With DFT (r2SCAN), we obtain for CaLiN in Pnma a volume of the conventional unit cell (Z = 4) of 169.7 Å³ and a volume per atom of 14.14 Å³. Calculations on Ir4BiSb3P4 in P1 with DFT (PBEsol) yield a unit cell volume (Z = 1) of 224.1 Å³. With DFT (PBEsol), we obtain for CdInAsS in R3m a conventional cell volume (hexagonal axes, 12 atoms) of 319.1 Å³ and a volume per atom of 26.59 Å³. Calculations on Ca4BiSe2I in I4/mmm with hybrid DFT (HSE06) yield a conventional cell volume of 487.7 Å³ and a number of formula units Z of 2. Calculations on SiSn in Pmma with DFT-LDA yield a volume of the unit cell of 104.0 Å³, a number of formula units Z of 2 and a volume per atom of 26.00 Å³. Calculations on Li2PdO3 in C2/m with r2SCAN+rVV10 yield a unit cell volume of 213.1 Å³ and a number of atoms in the cell of 24. Calculations on SbPbS₂ in P6₃/mmc with DFT (r2SCAN) yield a unit-cell volume of 218.8 Å³, a number of atoms in the cell of 8 and a volume per atom of 27.36 Å³. With PET-OMat-S (machine-learned potential), we obtain for Al₃Cu₂CoTaScLi in Pm a volume of the conventional unit cell of 137.2 Å³, a number of atoms in the cell of 9 and a volume per atom of 15.24 Å³. Calculations on tetragonal BaO₂ in I4/mmm with r2SCAN+D3(BJ)-ATM yield a unit-cell volume of 98.72 Å³ and a number of formula units Z of 2. Calculations on PtHgS2 in P3m1 with hybrid DFT (HSE06) (remark: doubtful: it relaxed to a cell whose proportions differ from the given one's by over 8%) yield a cell volume V of 102.4 Å³ and a number of atoms in the cell of 4. Calculations on CdMgS2 in P3m1 with PET-OMAD-S (machine-learned potential) yield a unit cell volume (4 atoms) of 94.56 Å³. With DFT (r2SCAN), we obtain for AlNb₃Mg₂B₁₂ in P6/mmm a unit cell volume (Z = 1) of 166.1 Å³. Calculations on WZr₂C₂ in P4/mbm with DFT (r2SCAN) yield a cell volume of 129.9 Å³ and a number of atoms in the cell of 10. With WC, we obtain for Rb2YH5 in I4mm a unit cell volume of 494.1 Å³ and a number of atoms in the cell of 16. Calculations on Cu in R-3m with vdW-DF3-opt1 yield a unit cell volume (hexagonal axes, 9 atoms) of 102.0 Å³. Calculations on ordered Hf₀.₅Zr₁.₅Au in P4mm with DFT (PBEsol) yield a unit cell volume (6 atoms) of 122.0 Å³.